First-principles data

Calculations on GaTiV₂O₆ in R3 with r²SCAN+U yield an electron density of states mass of 5.8 m_e, an effective density of conduction states at 300 K of 3.5e+20 per cm³, a distance to the next conduction band of its spin of 0.50 eV, a hole mass of 11 m_e, a hole density of states mass of 11 m_e and an effective density of valence states at 300 K of 8.7e+20 per cm³. Calculations on K2HoErTe4 in P2/m with r²SCAN+rVV10 yield an electron density of states mass of 1.3 m_e, an effective density of conduction states at 300 K of 3.6e+19 per cm³, a distance to the next conduction band of 0.00 eV, a hole mass of 0.51 m_e, a hole density of states mass of 0.99 m_e and an effective density of valence states at 300 K of 2.5e+19 per cm³. Calculations on Rb₂Sr₂WO₆ in C2/m with DFT-r2SCAN yield an electron density of states mass of 1.2 m_e, an effective density of conduction states at 300 K of 3.4e+19 per cm³, a distance to the next conduction band of 0.37 eV, a hole mass of 4.8 m_e, a hole density of states mass of 5.6 m_e and an effective density of valence states at 300 K of 3.4e+20 per cm³. With r²SCAN+U, we obtain for alpha-Mn₂O₃ in Pbca an electron density of states mass of 1.3 m_e, an effective density of conduction states at 300 K of 3.5e+19 per cm³, a distance to the next conduction band of its spin of 0.09 eV, a distance to the conduction bottom of the other spin of 2.16 eV, a hole mass of 3.9 m_e and a hole density of states mass of 2.7 m_e.